When O16Sn7Zr (space group #1) is calculated with LDA (remark: doubtful: it includes the strain energy of another functional's geometry), the energy of mixing from ZrO2 and SnO2 in the Pbca structure is 6.862 meV/atom.